Simulation summary

Rh₃MnSb₄ (space group Pm) | r2SCAN+rVV10 | density 8.88 g/cm³ | energy above competing phases 125 meV/atom | cohesive energy 4.40 eV/atom | states at Fermi level 0.42 per eV per atom
GaAl₃P₄S₁₂Se₄ (space group P1), biaxial ε∥ = -1%, (001) plane | r2SCAN | longest distance from Al to its first shell of neighbours 2.394 Å | strain normal to the (001) plane 0.830 %
Al₂ZnB₂ON₄ (space group P2₁) | r2SCAN | formation energy -1.50 eV/atom
Cu₅CrAs (space group P4/mmm) | PBEsol (remark: not the ground state) | calculated band gap 0.00 eV
KNOF₂ (space group Pnma), (001) surface, O termination above K, from the bulk band edges | r2SCAN | surface ionization energy 6.80 eV
C₁₀H₂₂N₄O₈ (space group P1) | r2SCAN+rVV10 | electron density of states mass 8.9 m_e | effective density of conduction states at 300 K 6.7e+20 per cm³ | distance to the next conduction band 2.60 eV | hole mass 46 m_e | hole density of states mass 23 m_e | effective density of valence states at 300 K 2.7e+21 per cm³
Na2TlCdF8 (space group Pmmm) | r2SCAN | states at the Fermi level 0.55 per eV per atom
In₃Mg₅ (space group Cmmm) | r2SCAN | formation energy -0.13 eV/atom
Ni₃Co₄Ag (space group P3m1) | r2SCAN | density of states within about 0.2 eV of the Fermi level 0.942 states/eV per atom | spin polarisation near the Fermi level -69.70 % | largest spin moment on one atom 1.901 μB
PuPbLiO₅ (space group C2/c) | r2SCAN | electron effective mass 3.90 m_e
SnAuAg₂Te₄ (space group I-42m) | r2SCAN+rVV10 | calculated band gap 0.00 eV
RuMoWV (space group F-43m) | r2SCAN | sizes of spin moments (with spin-orbit coupling, V) 0.56 μB | net spin moment (with spin-orbit coupling) 0.51 μB per formula unit
P-4m2 CdZnTe2(001) [zincblende (100)] on R-3m LaCuO2(01-12) | r2SCAN+rVV10 | work of separation 0.73 J/m² | shortest distance across 1.96 Å | interface dipole 1.40 eV
AuO (space group I41/a), (110) surface, 7.2 Å film | HSE06 | calculated smallest direct gap 0.353 eV
AlIn₂Pt₂PdHf₃ (space group Amm2) | r2SCAN | colour CIELAB (L*) 79 | colour CIELAB (a*) -2 | colour CIELAB (b*) 1 | colour CIELAB (C*) 2
CaAcPuO6 (space group P-31c) | r2SCAN+U | field gradient Vzz (O) 5.08 ×10²¹ V/m² | field gradient's asymmetry (O) 0.05 | quadrupole coupling size (O) 3.15 MHz | highest NQR line (O) 0.943 MHz
HfCu₂Ba₂S₅ (space group C2/m) | r2SCAN | bulk modulus 60 GPa
InAs3 (space group R-3m) | r2SCAN | electrons per atom (filled shells, In 5s) 1.2 | band centre from the Fermi level (filled shells, In 5s) -5.20 eV | electrons per atom (filled shells, In 5p) 1.6 | electrons per atom (filled shells, As 4s) 1.7 | band centre from the Fermi level (filled shells, As 4s) -10.45 eV | electrons per atom (filled shells, As 4p) 3.3
K₂AlCO₇P (space group P2₁/m) | r2SCAN | energy above hull 41 meV/atom | cohesive energy 5.39 eV/atom | density 2.56 g/cm³
Ti₂EuLaO₆ (space group P4/mmm) | HSE06 | calculated band gap 0.00 eV
BaMn₃C₄O₁₂ (space group R32) | r2SCAN+U | electron mass (in the ab plane) 1.6 m_e | electron mass (along c) 4.1 m_e
PbBaCl₄ (space group P4/mmm) | optB88-vdW | formation energy -2.14 eV/atom
Ga5Al (space group I4/mcm) | r2SCAN | mean Bader basin volume (Ga) 19.5 Å³ | mean Bader basin volume (Al) 12.6 Å³
orthorhombic-I zirconia | r2SCAN | vibrational free energy (50 K) 70 meV/atom | vibrational free energy (100 K) 69 meV/atom | vibrational free energy (200 K) 62 meV/atom | vibrational free energy (298 K) 48 meV/atom | vibrational free energy (600 K) -30 meV/atom | vibrational free energy (1000 K) -189 meV/atom